{"compound": "Tl5Te2Br", "space_group": "I4/mcm, no. 140", "system": "neutral Tl_Te center, 32-atom cell, μ_i = μ_i(pure element)", "method": "DFT (PBEsol)", "defect formation enthalpy ΔH_f [eV]": 1.93}
{"compound": "AgCuZnGeTe4", "space_group": "I-4, no. 82", "system": "neutral V_Ag center, Ag-rich regime", "method": "r2SCAN+rVV10", "defect formation enthalpy ΔH_f [eV]": 0.22}
{"compound": "FeNi5", "space_group": "Amm2, no. 38", "system": "neutral V_Ni center (site 1 of 5), Fe-rich limit, 36-atom supercell", "method": "r2SCAN meta-GGA", "defect formation enthalpy ΔH_f [eV]": 1.44}
{"compound": "NbCr4Ga", "space_group": "F-43m", "system": "neutral Nb vacancy, 24-atom cell, from the pure elements", "method": "r2SCAN meta-GGA", "defect formation enthalpy ΔH_f [eV]": 4.84}
{"compound": "B-type scandium oxide", "space_group": "C2/m, no. 12", "system": "neutral V_O center, Wyckoff 4i, x = 0.29, y = 0, z = 0.38, oxygen-rich growth", "method": "r2SCAN meta-GGA", "defect formation enthalpy ΔH_f [eV]": 6.58}
{"compound": "Zn2SnSe4", "space_group": "P-42m, no. 111", "system": "neutral V_Se center, 28-atom cell, μ_i = μ_i(pure element)", "method": "WC", "remark": "doubtful: it includes the strain energy of another functional's geometry", "defect formation enthalpy ΔH_f [eV]": 1.78}
{"compound": "Ti7TaN8", "space_group": "Fm-3m", "system": "neutral Ti vacancy, site 24d at 0 0.25 0.25, Ti-rich", "method": "r2SCAN meta-GGA", "defect formation enthalpy ΔH_f [eV]": 2.53}
{"compound": "Ca2Pd3AuSi4", "space_group": "P-4m2", "system": "neutral Pd vacancy (site 3 of 3), 40-atom cell, from the pure elements", "method": "r2SCAN meta-GGA", "defect formation enthalpy ΔH_f [eV]": 1.73}